Simulation summary

Y₂AgP₂O (C2/m) / HSE06 + spin-orbit coupling / S_undoped(300 K) with DOS scattering: -140 μV/K / S_undoped(600 K) with DOS scattering: -108 μV/K / S_undoped(900 K) with DOS scattering: -95 μV/K
Sr2GeO4 (Pna21), Cl on O's site, site 4a at 0.14 0.33 0.61 / HSE / E(-/+) - E_VBM: 4.15 eV / E_CBM - E(-/+): 1.32 eV
intermetallic BaAg₃Ga (Fmm2) / r²SCAN / interband ε2 at 0.5 eV: 65 / interband ε2 at 0.75 eV: 46 / interband ε2 at 1 eV: 41 / interband ε2 at 1.25 eV: 30 / interband ε2 at 1.5 eV: 26 / interband ε2 at 2 eV: 15
silver manganese indium telluride (AgMnInTe₃) (Cm), (010) slab / r²SCAN / surface energy γ: 0.31 J/m^2
rhombohedral lanthanum aluminum oxide (R3̄c), F_O–V_O / r²SCAN / lowest calculated energy vs. the NN pair (charge +3, separation 3.57 Å): -0.15 eV / lowest calculated energy vs. the NN pair (charge +3, separation 4.03 Å): -0.16 eV / lowest calculated energy vs. the NN pair (charge +3, separation 4.56 Å): -0.12 eV / lowest calculated energy vs. the NN pair (charge +3, separation 4.74 Å): -0.13 eV / lowest calculated energy vs. the NN pair (charge +3, separation 4.93 Å): -0.14 eV / lowest calculated energy vs. the NN pair (charge +3, separation 5.36 Å): -0.11 eV
BaB₂S₄ (Cc) / r²SCAN / S rms displacement from equilibrium along a, ⟨u_a²⟩^(1/2), at 298 K: 0.127 Å / √⟨u_b²⟩ of S at 298 K: 0.127 Å / S c-axis RMS displacement at 298 K: 0.105 Å
francium sodium plutonium chloride (Fr₂NaPuCl₆) (Fm3̄m) / r²SCAN+U / spontaneous magnetization: 0.18 T
yttrium tin nitride (Y₂SnN) (P6₃/mmc) / GGA-PBEsol / compression modulus: 101 GPa
mercury cadmium telluride (HgCd₃Te₄) (P4̄3m), point defect Cdᵢ, growth conditions giving the lowest defect formation energy / r²SCAN+rVV10 with HSE06 band edges / midgap formation energy: 1.12 eV
potassium thallium tin bromide (K₂Tl₂SnBr₆) (C2/m) / r²SCAN + spin-orbit coupling / r2SCAN Eg w/ SOC: 2.51 eV
barium telluride (Ba₃Te₂) (R3̄m) / r²SCAN+rVV10 / nearest-neighbour bond length d(Ba–Te): 3.48 Å
lanthanum copper oxide (La₈Cu₃O₁₆) (P1) / r²SCAN / electron effective mass for density of states calculations: 4.1 mₑ / conduction band effective density of states Nc at room temperature: 2.1e+20 cm⁻³ / splitting between the lowest CB and the next like-spin CB: 0.09 eV / mh: 4.8 mₑ / valence band DOS mass: 3.8 mₑ / effective valence band density of states (300 K): 1.9e+20 cm⁻³
intermetallic Y₃Co₂Ni₇ (R3̄m) / r²SCAN / calculated VBM–CBM gap: 0.00 eV
HfSnGe2O7 (C2) / r²SCAN / maximum clamped-ion Pockels coefficient: 1.25 pm/V
VW2 (Fmmm) / r²SCAN / shear modulus G: 109 GPa / modulus of elasticity: 289 GPa / Poisson ratio: 0.33 / theoretical density: 15.4 g/cm^3 / bulk modulus of elasticity: 276 GPa / A^U: 0.20
SrSnB₂S₆ (R3̄) / r²SCAN / mean phonon frequency ⟨ω⟩ for Sr atoms: 101 cm⁻¹ / mean phonon frequency ⟨ω⟩ for Sn atoms: 130 cm⁻¹ / mean phonon frequency ⟨ω⟩ for B atoms: 624 cm⁻¹ / mean phonon frequency ⟨ω⟩ for S atoms: 244 cm⁻¹